Q: What does DFT (r2SCAN) give for Sc5Pt4Sn (space group P4/mmm)?
A: The real dielectric function ε_1(633 nm) is -6.6 and the Im(ε) at 633 nm is 11.

Q: What does r²SCAN+U give for Bi2MnTiO6 (space group R3)?
A: The Weiss temperature is -7.2 K.

Task: estimate the DFT (r2SCAN) result for the neutral Mg vacancy in Ca2MgO3 (space group P-3m1) (Mg-rich conditions).
Answer: unrelaxed formation energy E_f 10.24 eV

Task: estimate the r²SCAN+rVV10 result for K2UPu2S6 (space group C2/m).
Answer: electric field gradient V_zz at K -1.39 ×10²¹ V/m², η_Q(K) 0.05, K quadrupolar coupling magnitude 2.03 MHz and highest nuclear quadrupole resonance frequency of potassium 1.02 MHz

Q: What does DFT (r2SCAN) give for Na2CuSiS4 (space group I-4)?
A: The magnetic moment per atom is 0.12 μB per atom.

Q: What does r²SCAN+U shifted to the HSE06 gap give for Sc4V2O9 (space group P-3c1)?
A: The photon energy at which the direct absorption coefficient reaches 1 μm⁻¹ is 3.04 eV, the theoretical optical absorption onset relative to E_g is 0.09 eV, the photon energy at which the direct absorption coefficient reaches 10 μm⁻¹ is 4.46 eV, the coefficient of direct absorption for 589 nm light is 0.00 per μm and the maximum theoretical PV efficiency for a 0.5-micrometer-thick absorber (direct absorption only) is 2.3 %.

Task: estimate the hybrid DFT (HSE06) result for W2Nb5 (space group R-3m) (cell parameters taken from Ta2Nb5).
Answer: N(E) within ~0.2 eV of E_F 0.951 states/eV per atom

Q: What does r²SCAN+DMFT at 600 K with a fixed double counting give for HfMnGe (space group Pnma) (double counting: fixed, bands: r2scan, kelvin: 600)?
A: The proportion of states on the magnetic ions at the poorer edge of the DMFT band gap, defined as 0 if the gap is absent or set by a broad band is 0.00 %.

Q: What does r²SCAN+rVV10 with HSE06 band edges give for N on Te's site in HgCd2Te2Se (space group Cmc21) (in the growth that favours it most)?
A: The defect formation energy at the valence band maximum (q = 0) is 4.24 eV and the defect formation energy at the valence band maximum (q = -1) is 4.27 eV.

Q: What does r²SCAN+U give for Na2Li2NiF6 (space group P-31m)?
A: The distance to the convex hull is 44 meV atom⁻¹ and the crystallographic density D_x is 3.30 g/cm^3.

Task: estimate the r²SCAN with spin–orbit coupling result for H4N2SO2 (space group Fdd2).
Answer: spin splitting of the valence band 0.00 meV and spin splitting of the conduction band 0.00 meV

Task: estimate the DFT (r2SCAN) result for Sc8CoZn3 (space group P63mc).
Answer: electric field gradient V_zz at Co 3.32 ×10²¹ V/m², η_Q(Co) 0.00, Co quadrupolar coupling magnitude 33.7 MHz, highest nuclear quadrupole resonance frequency of cobalt 7.23 MHz, electric field gradient V_zz at Zn 2.12 ×10²¹ V/m² and η_Q(Zn) 0.25

Q: What does DFT (r2SCAN) give for Pd3Au (space group I4/mmm)?
A: The ε″ (interband, 3 eV) is 9.9 and the ε″ (interband, 5 eV) is 4.9.

Task: estimate the hybrid DFT (HSE06) result for Si3P4 (space group C2/m).
Answer: theoretical energy band gap 1.43 eV

Q: What does DFT (r2SCAN) give for a defect pair of Mo-site W and the Mo vacancy in 2H-molybdenum disulfide (remark: W_Mo–v_Mo(-3) may not be converged; v_Mo(-3) may not be converged)?
A: The complex binding energy for (W_Mo-V_Mo) (q = -3) formed from W_Mo (q = 0) + V_Mo (q = -3) (positive if bound) is 0.08 eV.

Q: What does r²SCAN, of the electrons alone, at long wavelengths give for K2Mg3Te4 (space group Cm)?
A: The Δn is 0.148 and the refraction index is 2.115.

Task: estimate the DFT (PBEsol) result for BaPb3S4 (space group Cmmm) (ε_[010] = +1.6%, uniaxial) (remark: doubtful).
Answer: direction-averaged optical dielectric constant 11.90 and mean long-wavelength refractive index 3.450

Q: What does DFT (r2SCAN) give for La2NiHfO6 (space group R-3) (remark: not the ground state; doubtful)?
A: The electron effective mass is 1.50 m_0.

Task: estimate the DFT (r2SCAN) result for Y3RuGa3 (space group C2/m).
Answer: ε″ (interband, 0.5 eV) 57, ε″ (interband, 0.75 eV) 37, ε″ (interband, 1 eV) 32, ε″ (interband, 1.25 eV) 26, ε″ (interband, 1.5 eV) 22 and ε″ (interband, 2 eV) 16

Q: What does DFT (r2SCAN) give for Ta5Ga3 (space group I4/mcm)?
A: The volume-normalised absorption cross-section of a small spherical particle in water over 400–700 nm is 13 μm²/μm³ and the volume-normalised absorption cross-section of a small spherical particle in water over 700–1350 nm is 5.4 μm²/μm³.

Q: What does r²SCAN+rVV10 give for Cs2KGaI4 (space group P2/m)?
A: The volume per atom is 46.9 Å3/atom.

Task: estimate the hybrid DFT (HSE06) result for O-site F in BaGe4O9 (barium tetragermanate) (space group P321) (Wyckoff position 6g (0.11, 0.79, 0.69)).
Answer: (+/-) transition level above the valence band 4.00 eV and (+/-) transition level below the conduction band 1.20 eV

Q: What does DFT (r2SCAN) give for Sc3IrPd2Al3 (space group P-62m)?
A: The ⟨V_Bader⟩(Sc) is 11.4 Å^3, the ⟨V_Bader⟩(Ir) is 36.4 Å^3, the ⟨V_Bader⟩(Pd) is 29.9 Å^3 and the ⟨V_Bader⟩(Al) is 9.2 Å^3.

Q: What does DFT (r2SCAN) give for GaTi5S8 (space group C2/m)?
A: The Ga 4s electron count per atom (filled states) is 1.9, the mean energy of the filled gallium 4s states measured from the Fermi level is -5.10 eV, the Ga 4p electron count per atom (filled states) is 0.9, the Ti 3d electron count per atom (filled states) is 2.8, the mean energy of the filled titanium 3d states measured from the Fermi level is -3.09 eV and the S 3p electron count per atom (filled states) is 4.6.